Q: What does r²SCAN+rVV10 give for orthorhombic BaAg2Te2 (space group Pnma)?
A: The ΔE_f is -0.9 eV per atom.